RhPdSn6 [C2/m] by DFT (r2SCAN) => Sn 5p PDOS per atom integrated over occupied states 2.5, barycentre of the filled part of the Sn 5p band referenced to the Fermi energy -3.47 eV
ZrPdZn [P6_3/mmc] by DFT (r2SCAN) => unscreened intraband plasma energy 4.97 eV, minimum unscreened plasma energy over polarizations 4.45 eV, lowest plasmon frequency 13.27 eV, plasmonic quality factor −ε_1/ε_2 at 633 nm 0.06, percentage of solar radiation absorbed by an opaque slab 39 %, daylight transmittance of a 10 nm film 18 %
CrB-type YGe [Cmcm], -1.2% strain applied along the [100] axis by hybrid DFT (HSE06) => D(E) averaged from about 0.2 eV below to about 0.2 eV above E_F 0.405 states/eV per atom, mean Fermi speed 5.647 10⁵ m/s, total energy per atom referenced to zero strain 1.319 meV per atom, tension-positive uniaxial stress -1.535 GPa
H-type lanthanum disilicate, fluorine-on-oxygen substitution, 2i site at (0.06, 0.98, 0.15) by r²SCAN with HSE06 band edges (remark: further charges may be stable) => (+/−) thermodynamic transition level above the valence band edge 4.95 eV, (+/−) thermodynamic transition level below the conduction band edge 1.89 eV
Co3Pd [I4/mmm] by DFT (r2SCAN) => ratio of absorption cross-section to particle volume for a small sphere suspended in water at wavelengths of 400 to 700 nm 13 μm²/μm³, ratio of absorption cross-section to particle volume for a small sphere suspended in water at wavelengths of 700 to 1350 nm 3.9 μm²/μm³
monoclinic zirconia, defect pair of a nitrogen-on-oxygen substitution and a tantalum-on-zirconium substitution by DFT (r2SCAN) => (5+/3+) thermodynamic transition level above the valence band edge 0.41 eV, (3+/0) thermodynamic transition level above the valence band edge 0.82 eV, (0/−) thermodynamic transition level above the valence band edge 4.19 eV
Fm-3m Ag(100) on Fm-3m KCl(100) by r²SCAN+rVV10 with HSE06 band edges (remark: this method failed a lab check: a barrier's change between two metals on one substrate) => electron Schottky barrier 2.57 eV, hole Schottky barrier 4.02 eV
CaSbO2Cl [Cmcm] by DFT (r2SCAN) => main component V_zz of the EFG tensor at Cl -0.97 ×10²¹ V/m², asymmetry parameter η of the Cl EFG tensor 0.46, Cl quadrupolar coupling magnitude 1.91 MHz, highest Cl NQR frequency 0.988 MHz
Y6Al2ON [Fm-3m] by DFT (r2SCAN) => DOS at the Fermi level 0.48 per eV per atom
PdAuF6 [P-1] by DFT (r2SCAN) => E_hull 53 meV per atom, atomization energy per atom 2.86 eV atom⁻¹, D_calc 6.34 g/cm3, heat of formation with spin-orbit effects included -1.272 eV atom⁻¹
palladium selenite [C2/m], lithium in an interstitial position, chemical potentials set by the host's decomposition products by r²SCAN+rVV10 with HSE06 band edges (remark: further charges may be stable) => formation energy (E_F = E_g/2) 1.26 eV
TaFe4Ir [F-43m] by DFT (r2SCAN) => interband ε_2 at 3 eV 14, interband ε_2 at 5 eV 13
NiTa2O6 [C2/m] by DFT (r2SCAN) => θ_D from the mean sound velocity 377.9 K
Y5PtAg2 [Pbam] by DFT (r2SCAN) => interband ε_2 at 0.5 eV 57, interband ε_2 at 0.75 eV 50, interband ε_2 at 1 eV 36, interband ε_2 at 1.25 eV 27, interband ε_2 at 1.5 eV 22, interband ε_2 at 2 eV 14
Li7TaO6 [R3], antisite tantalum on the lithium sublattice, Wyckoff position 3a (0, 0, 0) by r²SCAN with HSE06 band edges => ZPL energy for hole capture by the +3 charge state 3.29 eV, E_rel (h⁺ capture at q = +3) 1.23 eV, mean energy of the phonons coupled to hole capture by a centre of charge +3 75 meV, lower limit of the Huang-Rhys parameter for hole capture at q = +3 16.4, crossing-point barrier for nonradiative multiphonon hole capture by the center in charge state +3 0.86 eV, PL peak position for radiative hole capture by the +3 charge state 2.06 eV
MnFe3Al2 [Cmmm], (110) surface, Al-terminated, with Fe and Al beneath by DFT (r2SCAN) => workfunction 4.04 eV
CaMg4Zn2 [P4_2/mnm] by DFT (r2SCAN) => interband ε_2 at 3 eV 6.1, interband ε_2 at 5 eV 2.4
BaCuMnSe3 [P2_1/m] by DFT (r2SCAN) => volume per atom 24.2 Å3/atom
K2NiO2 [I4/mmm] by r²SCAN+U => bulk modulus 34 GPa
Sc2N [P-3m1] by hybrid DFT (HSE06) => minimum optical phonon frequency ω_min at the Γ point (imaginary modes negative) 206.5 cm⁻¹
InIrO4 [P2/c], temperature: 300 K by DFT (r2SCAN) => lattice thermal conductivity along the a axis within a single 100 nm grain 6.7 W m⁻¹ K⁻¹, lattice thermal conductivity along the b axis within a single 100 nm grain 6.5 W m⁻¹ K⁻¹, lattice thermal conductivity κ_L of an individual 100 nm crystallite along the c axis 10 W m⁻¹ K⁻¹
Li2Mn3I8 [R-3m] by hybrid DFT (HSE06) => calculated minimum direct energy gap 3.49 eV, calculated band gap in the presence of spin-orbit coupling 3.18 eV
La2YRh4Sn3 [P-4m2] by DFT (r2SCAN) => bare plasma frequency ω_pl 3.07 eV, r.m.s. Fermi speed 3.75 ×10⁵ m/s, ρλ 20.4 ×10⁻¹⁶ Ω m², smallest principal plasma frequency 2.23 eV, ħω_p (max) 3.42 eV, product of resistivity and electron mean free path along the most favourable axis 16.5 ×10⁻¹⁶ Ω m²
Mg3Ta6O11 [P-3m1], (01-11) surface, ending in half a plane of Mg over Ta4O5, from the bulk band edges by hybrid DFT (HSE06) => surface electron affinity 3.23 eV
Pb5Sn2S5Se2 [R3m] by DFT-PBEsol => bulk modulus 58 GPa
calcium borophosphate [P3_121], p-type conduction by HSE06 with spin–orbit coupling => Seebeck coefficient at 900 K and a carrier concentration of 1e+18 cm⁻³ 747 uV/K, Seebeck coefficient at 900 K and a carrier concentration of 1e+19 cm⁻³ 548 uV/K, Seebeck coefficient at 900 K and a carrier concentration of 1e+20 cm⁻³ 350 uV/K, Seebeck coefficient at 900 K and a carrier concentration of 1e+21 cm⁻³ 144 uV/K
LaSc2Cu6 [P6/mmm] by DFT (r2SCAN) => interband ε_2 at 3 eV 11, interband ε_2 at 5 eV 7.1
MnIn2F8 [C2/m] by hybrid DFT (HSE06) => calculated minimum direct energy gap 3.41 eV
In2Ga2Sn [C2/m], 119Sn Mössbauer spectrum by DFT (r2SCAN) => isomer shift (IS) at the Sn site relative to CaSnO3 or SnO2 2.39 mm/s, electric quadrupole splitting at the tin nucleus 0.64 mm/s, main component V_zz of the EFG tensor at Sn -7.54 ×10²¹ V/m², asymmetry parameter η of the Sn EFG tensor 0.33
Fe4CoNiPd2Al8 [P3m1] by r²SCAN+rVV10 => D_calc 5.83 g/cm3, energy above the convex hull of competing phases 77 meV per atom, atomization energy per atom 4.71 eV atom⁻¹, density of states at the Fermi energy 0.55 per eV per atom
CsPuGeSe3 [P2_1/m] by r²SCAN+rVV10 => electron effective mass m_n* (density of states) 1.2 m₀, electron effective density of states (Nc) at room temperature 3.3e+19 cm⁻³, separation between the lowest conduction band and the next one of the same spin 0.25 eV, energy distance to the bottom of the conduction band of opposite spin 0.02 eV, m_h* 5.9 m₀, valence band DOS mass 5.6 m₀
MgSc2O4 [Cmce], constrained to the MgLu2O4 lattice by r²SCAN0 => calculated band gap E_g 6.00 eV